| Formula | Symmetry | Case | Method | Result |
|---|---|---|---|---|
| Ca6AsP2I3 | C2/m, No. 12 | - | r2SCAN+rVV10 | E above hull 0.0 meV atom⁻¹; cohesive energy (E_coh) 3.97 eV per atom; calculated density 3.54 g/cc; energy of formation including the spin-orbit interaction -1.641 eV per atom |
| GdScH2Cl4 | P-6m2, No. 187 | - | r2SCAN+rVV10 | average Bader volume of Gd 14.6 Å3; average Bader volume of Sc 9.9 Å3; average Bader volume of H 6.5 Å3; average Bader volume of Cl 27.5 Å3 |
| MnGe2 | C2/m, No. 12 | - | hybrid DFT (HSE06) | electronic density of states near the Fermi level (within about 0.2 eV) 0.190 states/eV per atom; DOS spin polarization near EF -75.79 %; largest on-site spin moment 1.463 Bohr magnetons |
| Ge5Si5C2 | P1 | neutral Li interstitial, 48-atom cell | SOGGA | electronic density of states near the Fermi level (within about 0.4 eV) 0.147 states/eV per atom |
| triclinic CaGe2O5 | - | (100) biaxial strain, ε∥ = +2%, ε⊥ = 0 | HISS | computed minimum direct band gap 5.512 eV; strain energy 10.49 meV atom⁻¹; mean in-plane stress (negative in compression) 7.171 GPa |
| CaMnIn4S8 | R3m | - | hybrid DFT (HSE06) | computed direct gap Eg^dir 0.77 eV |
| Ba5CrN5 | C2/m | neutral N vacancy, site 4i at 0.35 0 0.31, N-rich | r2SCAN+rVV10 | change in total magnetization 3 Bohr magnetons |
| Y4Ni2InSn4 | C2/m, No. 12 | - | DFT (r2SCAN) | Vzz(Ni) -1.76 ×10²¹ V/m²; EFG asymmetry parameter η at the Ni site 0.50; magnitude of CQ(Ni) 6.88 MHz; maximum nickel nuclear quadrupole resonance (NQR) frequency 3.58 MHz; Vzz(In) -8.35 ×10²¹ V/m²; EFG asymmetry parameter η at the In site 0.35 |
| Sr4F9 | I4/mmm, No. 139 | - | DFT (r2SCAN) | distance between the nearest strontium and fluorine atoms 2.51 Å; F–F nearest-neighbor distance 2.59 Å |
| C36H34O2 | P-1, No. 2 | - | r2SCAN+rVV10 | single-crystal elastic constant C44 17.8 GPa; single-crystal elastic constant C55 5.8 GPa; single-crystal elastic constant C66 7.3 GPa; single-crystal elastic constant C14 3.2 GPa; single-crystal elastic constant C15 -0.1 GPa; single-crystal elastic constant C16 0.7 GPa |
| Ba2BiMnS5 | Cmc21, No. 36 | temperature: 300 K | r2SCAN+rVV10 | median group speed of heat-carrying modes in the direction of poorest heat conduction 1.4 km s⁻¹; median τph (heat carriers, lowest-κ direction) 14 ps |
| Hf2TeSe3 | P-3m1, No. 164 | - | r2SCAN+rVV10 | area-normalized exfoliation energy 18.2 meV Å⁻²; energy cost per atom of exfoliating a layer 76 meV atom⁻¹; monolayer IP 5.43 eV; electron affinity of an isolated layer 5.05 eV |
| Co2MnGa | P4/mmm, No. 123 | - | DFT (r2SCAN) | product of resistivity and electron mean free path along the least favourable axis 13.7 ×10⁻¹⁶ Ω m²; current spin polarisation P 56 % |
| MnCrB2 | Amm2 | - | HISS | electronic density of states near the Fermi level (within about 0.2 eV) 0.157 states/eV per atom; DOS spin polarization near EF 1.18 %; largest on-site spin moment 3.567 Bohr magnetons |
| Ga5P3As2 | Imm2, No. 44 | (100) surface, slab thickness = 3.9 Å | hybrid DFT (HSE06) | surface ionization potential 5.92 eV |
| La3Si2N3O4 | I-4m2, No. 119 | - | DFT (r2SCAN) | lattice parameter along the a axis 3.662 Å; c lattice constant 21.29 Å |
| Au2HfO5 | P21/c, No. 14 | - | DFT (r2SCAN) | formation energy per atom -1.47 eV per atom |
| K3AlAs2 | P-1 | V on Al's site, site 2i at 0.17 0.11 0.51 | hybrid DFT (HSE06) | double donor level (2+/1+) above Ev 0.06 eV; double donor level (2+/1+) below Ec 1.10 eV; donor level (1+/0) above Ev 0.63 eV; donor level (1+/0) below Ec 0.53 eV |
| K3Ba3IrO8 | R-3m, No. 166 | - | DFT (r2SCAN) | average Bader volume of K 20.0 Å3; average Bader volume of Ba 25.3 Å3; average Bader volume of Ir 10.7 Å3; average Bader volume of O 16.4 Å3 |
| Ba2AgAu4Sb3 | P-4m2 | (001) surface, ending in half a plane of Au over Sb | r2SCAN+rVV10 | isotropic part of the surface stress tensor (positive for tension) -0.6 N/m |
| CoB | Pnma, No. 62 | (010) biaxial strain, ε∥ = +3%, ε⊥ = 0 | DFT-PBEsol | softest optical mode frequency at q = 0 (negative if unstable) 174.4 cm-1 |
| PdCrSbO6 | P42nm, No. 102 | - | r2SCAN+U shifted to the HSE06 gap | static index of refraction (electronic only) 2.48; high-frequency dielectric constant 6.14; refractive index at a wavelength of 589 nm 2.68; optical birefringence (λ → ∞) 0.188; optical birefringence at 589 nm 0.185; direct absorption onset at α = 1 μm⁻¹ 2.53 eV |
| ZrBe5 | P6/mmm, No. 191 | - | DFT (r2SCAN) | Zr 4d orbital occupancy per atom 2.9; occupied Zr 4d band center relative to the Fermi level -1.98 eV |
| NiRh | C2/m, No. 12 | - | DFT (r2SCAN) | R at λ = 450 nm 71 %; R at λ = 550 nm 71 %; R at λ = 633 nm 73 %; R at λ = 650 nm 73 % |